Simulation summary

| formula | space group | functional | result | expt. |
|---|---|---|---|---|
| corundum-type In2O3 | - | r²SCAN | lattice vibrational entropy at 50 K 6.5 J/(mol K); lattice vibrational entropy at 100 K 25.5 J/(mol K); lattice vibrational entropy at 200 K 67.5 J/(mol K); lattice vibrational entropy at 298 K 104.0 J/(mol K); lattice vibrational entropy at 600 K 180.5 J/(mol K); lattice vibrational entropy at 1000 K 242.0 J/(mol K) | standard entropy = 107.95 J/(mol K) (α, 298 K) |
| yttrium hafnium oxide Y2HfO5 | Cmcm | r²SCAN | constant-volume heat capacity at 50 K 23.2 J/(mol K); constant-volume heat capacity at 100 K 66.4 J/(mol K); constant-volume heat capacity at 200 K 127.2 J/(mol K); constant-volume heat capacity at 298 K 157.6 J/(mol K); constant-volume heat capacity at 600 K 186.4 J/(mol K); constant-volume heat capacity at 1000 K 194.4 J/(mol K) | - |
| Hf2FeIr | P4/mmm | r²SCAN | energy above hull (E_hull) 54 meV/atom; E_coh per atom 6.74 eV atom⁻¹; Fermi-level density of states 0.44 per eV per atom; γ_band 4.16 mJ/(mol K²); calculated density 15.17 g/cm^3; formation energy per atom including spin-orbit coupling -0.617 eV atom⁻¹ | - |
| Co3RuIr4 intermetallic | P4/mmm | r²SCAN | energy above hull (E_hull) 64 meV/atom; E_coh per atom 6.08 eV atom⁻¹; Fermi-level density of states 1.00 per eV per atom; γ_band 18.96 mJ/(mol K²); calculated density 16.78 g/cm^3; formation energy per atom including spin-orbit coupling 0.032 eV atom⁻¹ | - |
| Ta2CrPt9 | P4/mmm | r²SCAN | energy above hull (E_hull) 19 meV/atom; E_coh per atom 6.50 eV atom⁻¹; Fermi-level density of states 0.25 per eV per atom; γ_band 7.2 mJ/(mol K²); calculated density 19.41 g/cm^3; formation energy per atom including spin-orbit coupling -0.600 eV atom⁻¹ | - |
| NbMoWReSe8 | Pmm2 | PBEsol+DMFT | γel 14.76 mJ/(mol K²) | - |
| SrTi2Ir2 intermetallic | I4/mmm | r²SCAN | energy above hull (E_hull) 39 meV/atom; E_coh per atom 5.81 eV atom⁻¹; Fermi-level density of states 0.86 per eV per atom; γ_band 10.15 mJ/(mol K²); calculated density 9.34 g/cm^3; formation energy per atom including spin-orbit coupling -0.727 eV atom⁻¹ | - |
| thorium brannerite (ThTi2O6) | - | r²SCAN | lattice vibrational entropy at 50 K 15.3 J/(mol K); lattice vibrational entropy at 100 K 45.9 J/(mol K); lattice vibrational entropy at 200 K 116.1 J/(mol K); lattice vibrational entropy at 298 K 177.3 J/(mol K); lattice vibrational entropy at 600 K 311.4 J/(mol K); lattice vibrational entropy at 1000 K 420.3 J/(mol K) | - |
| lead dysprosium copper selenide PbDyCuSe3 | Pnma | r²SCAN | constant-volume heat capacity at 50 K 73.8 J/(mol K); constant-volume heat capacity at 100 K 119.4 J/(mol K); constant-volume heat capacity at 200 K 141.0 J/(mol K); constant-volume heat capacity at 298 K 145.8 J/(mol K); constant-volume heat capacity at 600 K 148.8 J/(mol K); constant-volume heat capacity at 1000 K 149.4 J/(mol K) | - |
| Ir3Pd intermetallic | I4/mmm | r²SCAN | energy above hull (E_hull) 127 meV/atom; E_coh per atom 6.24 eV atom⁻¹; Fermi-level density of states 1.16 per eV per atom; γ_band 10.88 mJ/(mol K²); calculated density 19.82 g/cm^3; formation energy per atom including spin-orbit coupling 0.117 eV atom⁻¹ | - |
| Zr4AgAu | P4/mmm | r²SCAN | energy above hull (E_hull) 16 meV/atom; E_coh per atom 5.12 eV atom⁻¹; Fermi-level density of states 0.47 per eV per atom; γ_band 6.60 mJ/(mol K²); calculated density 8.73 g/cm^3; formation energy per atom including spin-orbit coupling -0.285 eV atom⁻¹ | - |
| Zr4CO | P2/m | r²SCAN | energy above hull (E_hull) 68 meV/atom; E_coh per atom 6.85 eV atom⁻¹; Fermi-level density of states 0.70 per eV per atom; γ_band 9.96 mJ/(mol K²); calculated density 6.52 g/cm^3 | - |